Calculated properties

crystal, space group, system, method, result, expt.
trigonal InBP2, "P3m1, No. 156", -0.75% biaxial strain parallel to (0001), PBEsol, volume per atom 17.5 Å³/atom, -
orthorhombic BaCo2Ga5 intermetallic, "Immm, No. 71", -, r2SCAN, modulus of elasticity in shear 42.0 GPa; tensile modulus 102 GPa; Poisson coefficient 0.22; crystallographic density Dx 6.73 g/cm3; bulk modulus 56.8 GPa; universal elastic anisotropy index 0.65, -
MnCoFe2, P4/mmm, "+1.5% uniaxial strain along [001], other dimensions held", MACE-MPA-0 (machine-learned potential), "E(ε) − E(0) 1.695 meV atom⁻¹; σ (uniaxial, tension positive) 3.079 GPa", -
BiZnO2F, P4mm, holes, HSE06 + spin-orbit coupling, Seebeck coefficient S at T = 900 K and doping concentration 1e+18 cm⁻³ 704 μV/K; Seebeck coefficient S at T = 900 K and doping concentration 1e+19 cm⁻³ 505 μV/K; Seebeck coefficient S at T = 900 K and doping concentration 1e+20 cm⁻³ 307 μV/K; Seebeck coefficient S at T = 900 K and doping concentration 1e+21 cm⁻³ 117 μV/K, -
orthorhombic potassium gold bromide K4AuBr3, "Cmmm, No. 65", -, r2SCAN+rVV10, modulus of elasticity in shear 8.5 GPa; tensile modulus 21.8 GPa; Poisson coefficient 0.29; crystallographic density Dx 3.50 g/cm3; bulk modulus 16.9 GPa; universal elastic anisotropy index 3.2, -
chalcopyrite AlCuS2, -, uniaxial strain ∥ [001]: +3%, r2SCAN, lowest zone-centre optic mode frequency (negative when imaginary) 84.08 cm^-1; one-third of the trace of the high-frequency dielectric tensor 6.017; static refractive index n(0) averaged over directions 2.453; refractive index difference ne − no 0.019, "unstrained AlCuS2 (chalcopyrite, I-42d): refractive index 2.4"
monoclinic C19H16ClNO3, "P21, No. 4", -, r2SCAN+rVV10, shortest C–H bond length 1.08 Å; shortest C–O bond length 1.22 Å; shortest O–N bond length 1.23 Å; first-neighbor distance r(C–C) 1.35 Å; shortest C–Cl bond length 1.74 Å, -
monoclinic bismuth ruthenium oxide BiRuO4, "C2/c, No. 15", "(1 1 0) face, top layer O, then Ru, from the bulk band edges", r2SCAN, surface electron affinity 5.51 eV, -
cubic Gd4PtCd intermetallic, "F-43m, No. 216", -, r2SCAN, Gd 5d orbital occupancy per atom 2.2; Gd 5d-band center vs. EF (occupied states) -1.67 eV; Gd 4f orbital occupancy per atom 7.0; Gd 4f-band center vs. EF (occupied states) -5.65 eV; Pt 5d orbital occupancy per atom 8.9; Pt 5d-band center vs. EF (occupied states) -3.89 eV, -
stannite Cu2ZnGeSe4, I-42m, "Cr on Zn's site, in the growth that favours it most", r2SCAN with HSE06 band edges, energy of formation for net charge 0 with the electron chemical potential at the VBM 0.91 eV; energy of formation for net charge -1 with the electron chemical potential at the VBM 1.89 eV, -
trigonal C6H15SSb, "P31c, No. 159", -, r2SCAN+rVV10, "S 3p orbital occupancy per atom 4.9; sulfur 3p band centre (filled states only, valence band top at zero) -0.67 eV", -
hexagonal calcium manganese gallium germanide Ca3MnGa3Ge2, "P-62m, No. 189", -, r2SCAN, volume per atom 20.8 Å³/atom, -
Zr6AlSn, P-6m2, -, r2SCAN, first-neighbor distance r(Zr–Zr) 3.05 Å; shortest Zr–Al bond length 3.11 Å; shortest Zr–Sn bond length 3.12 Å, -
trigonal Al3InSb3As, "P3m1, No. 156", -, PBEsol, volume per atom 28.9 Å³/atom, -
trigonal Al5La3SiO14, "P3, No. 143", -, HSE06, theoretical Eg^dir 5.84 eV, -
trigonal cesium hafnium fluoride Cs2HfF6, "P-3m1, No. 164", F vacancy defect, r2SCAN with HSE06 band edges, number of unpaired spins in charge state +1 0.00; number of unpaired spins in charge state 0 1; number of unpaired spins in charge state -1 0.00, -